We ran r2SCAN on the rhombohedral CuTi$_2$S$_4$(01-12) surface (top layer S, then S and Cu) and found that its surface energy is 0.52 J m⁻².
When the Ag1 Cu2 P1 S4(1 2 0) surface (Pmn2$_1$, no. 31) (top layer CuS, then Ag, S and 2 S, from the bulk band edges) is calculated with r2SCAN, the surface ionization energy is 5.16 eV.
When nickel stannate (R3c, no. 161) is calculated with PET-OMat-S (machine-learned potential) (remark: not the ground state), the lowest ω$_{opt}$(Γ) (< 0 if imaginary) is 156.4 cm^-1.
We ran r2SCAN on Ba2 O9 Ta5 (P4/mmm, no. 123) and found that its computed E$_g$ (with SOC) is 0.00 eV.
We ran r2SCAN on Au2 Ca1 Si2 (P4/nmm, no. 129) and found that its D(E$_F$) with spin-orbit interaction is 0.34 per eV per atom.
We ran r2SCAN+rVV10 with HSE06 band edges on hexagonal AuSn (0001) on top of orthorhombic AgCuS (001) (remark: this method failed a lab check: a barrier's change between two metals on one substrate) and found that its electron Schottky barrier is 0.855 eV and its hole Schottky barrier is 0.273 eV.
When Cs1 Cu2 Pa1 Se4 (Amm2, no. 38) is calculated with r2SCAN (remark: the magnetic order is undecided), the net magnetization is 0.01 Bohr magnetons per atom.
We ran PBEsol+DMFT at 600 K on N4 Ta3 Ti1 (Pm-3m, no. 221) and found that its percentage of magnetic-ion-derived states at the poorer edge of the DMFT gap E$_g$, reported as 0 if E$_g$ is zero or set by a wide band is 0.00 %.
When Be3 Se4 Zn1 (P-43m, no. 215) is calculated with r2SCAN (remark: signs depend on the cell's orientation), the piezo constant e14 is -0.18 C m⁻².
When rhombohedral MgTiO$_3$ (01-12) on orthorhombic perovskite NaMgF$_3$ (010) is calculated with r2SCAN+rVV10, the separation work is 1.86 J m⁻², the shortest interatomic distance across the interface is 2.00 Å and the interface dipole (ID) is -0.08 eV.
When Ge1 Ni2 Pd1 Pt1 Si1 (P4mm, no. 99) (under uniaxial strain of -2.4% in the [110] direction) is calculated with PBEsol, the lowest ω$_{opt}$(Γ) (< 0 if imaginary) is 89.82 cm^-1.
We ran r2SCAN + spin-orbit coupling on Cl8 In2 K1 Tl1 (I-4, no. 82) and found that its spin splitting of the valence band is 12 meV and its conduction band spin-splitting energy is 99 meV.
We ran PET-OMat-S (machine-learned potential) on Al1 Ga1 Pd2 Sr1 (I-4m2, no. 119) and found that its c$_{44}$ is 29.43 GPa, its ν$_{VRH}$ is 0.371, its speed of sound (longitudinal, polycrystalline) is 3.892 km s⁻¹, its polycrystalline shear wave velocity is 1.764 km s⁻¹ and its Debye temperature from elastic constants is 215.7 K.
We ran r2SCAN + spin-orbit coupling on P1 S2 Se2 Y1 (P-1, no. 2) and found that its spin splitting of the valence band is 0.00 meV, its VB spin-splitting coefficient α is 0.00 eV Å, its conduction band spin-splitting energy is 0.00 meV and its coefficient α of the linear-in-k spin splitting in the conduction band is 0.00 eV Å.
We ran rev-vdW-DF2 on Ti5S4Se6 (C2/m) (C2/m order with 53% unlike pairs) and found that its formation energy per atom is -1.28 eV/atom.
When Cl2 Cs1 La1 Te1 (Cmcm, no. 63) is calculated with r2SCAN+rVV10 shifted to the HSE06 gap, the computed absorption edge offset above E$_g$ is 0.02 eV, the optical absorption edge at 10 μm⁻¹ (direct transitions only) is 3.61 eV, the α at 589 nm (direct transitions only) is 5.2 per μm and the ideal solar conversion efficiency of a 0.5 micron thick PV cell without phonon-assisted absorption is 24.7 %.
We ran r2SCAN on Au2 F8 Sr1 (Pnnm, no. 58) and found that its distance to the convex hull is 20 meV/atom, its cohesion energy is 3.49 eV/atom, its volumetric mass density is 5.72 g cm⁻³ and its ΔH$_f$ (incl. SOC) is -2.086 eV/atom.
When MnFe3Al (P21/c) is calculated with r2SCAN, the maximum on-site magnetic moment is 3.32 μB, the spontaneous magnetization is 2.01 T, the abs(P(E$_F$)) is 29 % and the energy advantage of parallel spin alignment over the best alternative arrangement is 70 meV per magnetic atom.
We ran r2SCAN on Ac1 O2 S1 Sc1 (P4mm, no. 99) and found that its computed E$_g$ (direct) is 4.17 eV and its computed E$_g$ (with SOC) is 3.52 eV.
When Tl2VBr5 (Cmcm) is calculated with r2SCAN+U+rVV10, the Tl-site V$_{zz}$ is 5.82 ×10²¹ V/m², the EFG asymmetry (Tl) is 0.33, the V-site V$_{zz}$ is -5.85 ×10²¹ V/m², the EFG asymmetry (V) is 0.35, the magnitude of e²qQ/h at the V site is 7.35 MHz and the highest ν$_{NQR}$(V) is 1.56 MHz.
We ran r2SCAN on Al2 Hf1 Ni4 Zr1 (P-6m2, no. 187) and found that its ρ$_{ph}$(300 K) in the ab plane is 19.67 μΩ·cm, its c-axis ρ$_e$-ph at room temperature is 29.61 μΩ·cm, its electron-phonon coupling strength λ is 0.425 and its average distance an electron travels between collisions at room temperature is 5.511 nm.
When ZrRuF8 (C2/m) is calculated with r2SCAN+rVV10, the computed bandgap is 1.31 eV.
We ran r2SCAN+rVV10 with HSE06 band edges on the rhombohedral KLaTe$_2$ (01-12)/orthorhombic ScAlO$_3$ (110) interface and found that its valence band discontinuity ΔE$_v$ (positive if higher in KLaTe$_2$) is 2.97 eV and its conduction band discontinuity ΔE$_c$ (positive if higher in KLaTe$_2$) is -1.61 eV.
We ran PBEsol on MnAl (Pm-3m) (spins tetrahedral) and found that its average volume per atom is 12.5 Å3/atom.